According to r2SCAN+rVV10, AgCu₂PdCl₆ in R3̄, no. 148 has a site moments (Cu) of -0.05 μB, a site moments (Pd) of 0.75 μB and a site moments (Cl) of 0.04 μB. According to r2SCAN+U, CuMgMn₃O₈ in C2/m, no. 12 has a site moments (Cu) of -0.68 μB. At the r2SCAN+U level, Rb2Mn(SeO4)2·6H2O in P21/c shows a site moments (Mn) of 4.27 μB. According to r2SCAN, MnNiPtAl in I-4m2 has a site moments (Mn) of 3.80 μB, a site moments (Ni) of 0.63 μB, a site moments (Pt) of 0.25 μB and a site moments (Al) of -0.04 μB. At the r2SCAN+rVV10 level, Y6RhBr10 in P-1 shows a site moments (Rh) of -0.06 μB. At the r2SCAN level, Ba2CaBiO6 in R-3 shows a site moments (O) of 0.16 μB. At the r2SCAN level, ZrFe₄Pt in F4̄3m, no. 216 shows a site moments (Zr) of -0.49 μB, a site moments (Fe) of 2.67 μB and a site moments (Pt) of 0.35 μB. According to r2SCAN, Nb₅Co in Cmmm, no. 65 has a site moments (Co) of 1.54 μB. According to r2SCAN+rVV10, Na₃PaTi₂Te₆ in C2/m, no. 12 has a site moments (Pa) of 0.88 μB and a site moments (Ti) of 1.28 μB. According to r2SCAN+rVV10, KEuI₃ in Cmcm, no. 63 has a site moments (Eu) of 6.93 μB. According to r2SCAN, SrAgZn₂F₈ in I4̄, no. 82 has a site moments (Ag) of 0.60 μB. At the r2SCAN+rVV10 level, Y₅ZnBi₂ in Pnma, no. 62 shows a site moments (Zn) of -0.05 μB. According to r2SCAN+U, ZnNiRhO₄ in Imma, no. 74 has a site moments (Ni) of 1.56 μB and a site moments (Rh) of -0.40 μB. According to r2SCAN+rVV10, Sr₂MnGaTe₅ in Cmc2₁, no. 36 has a site moments (Mn) of 4.16 μB.